First-principles data

Calculations on C₁₈H₄F₄N₄Se₄ (space group P-1) (lattice parameters set to C₁₈H₄F₄N₄S₄ values) with rVV10 yield a hole conductivity effective mass (directional harmonic mean) of 1.891 m_0.
Calculations on KB₃S₅ (space group P1) with r²SCAN (remark: doubtful) yield a hole conductivity effective mass (directional harmonic mean) of 4.811 m_0.
Calculations on Mg₂PbSnSe₄ (space group Pmm2) with GAM yield a hole conductivity effective mass (directional harmonic mean) of 0.470 m_0.
With r2SCAN+D3(BJ), we obtain for C₈H₁₂S₄ (space group P-1) (external pressure of 1.5 GPa) a hole conductivity effective mass (directional harmonic mean) of 2.122 m_0.
With GGA-PBEsol, we obtain for NaLiRaSnS₄ (space group I-4) (remark: doubtful) a hole conductivity effective mass (directional harmonic mean) of 0.792 m_0.
With DFT-LDA, we obtain for Al₄GaNP₄ (space group Imm2) (uniaxial ε_[001] = +2%, ε⊥ = 0) a hole conductivity effective mass (directional harmonic mean) of 0.414 m_0.
With r²SCAN, we obtain for Sr₂AuAs (space group R3m) a hole conductivity effective mass (directional harmonic mean) of 1.351 m_0 and a structural energy difference relative to the Fm-3m form of 79.98 meV per atom.
Calculations on KLi₃TiS₄ (space group P-43m) with mTASK yield a hole conductivity effective mass (directional harmonic mean) of 2.372 m_0.
With GGA-PBEsol, we obtain for Al2ZrO5 (space group Cmcm) a hole conductivity effective mass (directional harmonic mean) of 1.132 m_0, a Voigt–Reuss–Hill shear modulus of 78.29 GPa, an E_Hill of 203.2 GPa, a Poisson's ratio (Voigt–Reuss–Hill average) of 0.298 and a polycrystalline longitudinal sound velocity of 8.047 km/s.
With r2SCAN+D4+SOC, we obtain for C₁₃H₁₀N₄Te₅ (space group C2) ((010) in-plane biaxial strain of +1.5%) a hole conductivity effective mass (directional harmonic mean) of 1.284 m_0.
Calculations on SrTi₃O₇ (space group P2₁/m) (uniaxial [100] strain of -2%) with r²SCAN yield a hole conductivity effective mass (directional harmonic mean) of 2.240 m_0, a total energy per atom referenced to zero strain of 2.851 meV per atom and a uniaxial stress (+ tensile, − compressive) of -3.557 GPa.
Calculations on Y₃Sc₂Al₂N₇ (space group R-3m) with r2SCAN+D3(BJ)-ATM yield a hole conductivity effective mass (directional harmonic mean) of 0.472 m_0.
Calculations on Mo₄Se₅Te₃ (space group P3m1) with r2SCAN+rVV10 yield a hole conductivity effective mass (directional harmonic mean) of 1.299 m_0.
With r²SCAN, we obtain for Al8C2S7O (space group Cm) (-0.75% biaxial strain in the (010) plane) a hole conductivity effective mass (directional harmonic mean) of 1.213 m_0, a total energy per atom referenced to zero strain of 0.834 meV per atom and a mean in-plane stress σ∥ (positive = tensile) of -0.899 GPa.
With DFT-LDA, we obtain for a freestanding sheet of NiO₂ (space group R-3m) (3L) a hole conductivity effective mass (directional harmonic mean) of 3.544 m_0.
With GGA-PBEsol, we obtain for SrCa₂Mg₆Sb₆ (space group P-31m) a hole conductivity effective mass (directional harmonic mean) of 0.212 m_0, a Voigt–Reuss–Hill shear modulus of 27.16 GPa, an E_Hill of 67.05 GPa, a highest phonon frequency at q = 0 for the cell used in the calculation of 253.3 cm⁻¹, a mixing energy relative to CaMg₂Sb₂ and SrMg₂Sb₂ in the P-3m1 structure of 3.598 meV per atom and a Poisson's ratio (Voigt–Reuss–Hill average) of 0.234.